First-principles data

ordered In₀.₂Al₀.₈As₀.₂Sb₀.₈ (space group R3m), uniaxial ε_[112̄0] = +1.5%, ε⊥ = 0 by PBEsol (remark: without LO-TO splitting) -> ω_max(Γ) 344 cm^-1
SnZnCu₂Se₃S (space group Cm) by r2SCAN (remark: without LO-TO splitting) -> ω_max(Γ) 309 cm^-1
Au₂O₇Se₂ (space group Pba2) by r2SCAN+rVV10 (remark: without LO-TO splitting) -> ω_max(Γ) 804 cm^-1
Cd4ZnSTe4 (space group R3m), -0.5% biaxial strain in the (11-20) plane by HSE06 (remark: without LO-TO splitting) -> ω_max(Γ) 273 cm^-1